Calculated properties

[r²SCAN+rVV10] AuAsSe (P2_1/c): electrons per atom (filled shells, Au 5d) = 9.4, band centre from the valence band top (filled shells, Au 5d) = -4.51 eV, electrons per atom (filled shells, As 4s) = 1.8, band centre from the valence band top (filled shells, As 4s) = -10.37 eV, electrons per atom (filled shells, As 4p) = 3.3, band centre from the valence band top (filled shells, As 4p) = -3.17 eV
[r²SCAN with HSE06 band edges] BaSi7N10 (Pc), N interstitial, under the most favorable growth conditions for the defect: formation energy with Fermi level in mid gap = 4.33 eV
[SOGGA] CdGaNO (Pca2_1) (remark: doubtful: it includes the strain energy of another functional's geometry): formation energy = -0.8 eV/atom
[hybrid DFT (HSE06)] ScInF6 (Fm-3m): volume = 17 Å³/atom